Simulation summary

Crystal & Space group & Method & Energy above the convex hull [meV per atom] & E_coh [eV per atom] & Density [g/cm^3] \\
\hline
C9H9NO4 & P-1 & r2SCAN+rVV10 & 322 & 4.91 & 1.55 \\
As1 Cl2 Cs5 Se4 & Amm2 & r2SCAN+rVV10 & 81 & 3.09 & 3.78 \\
Br4 K1 Na2 Rb1 & P2/m & r2SCAN+rVV10 & 24 & 3.11 & 3.26 \\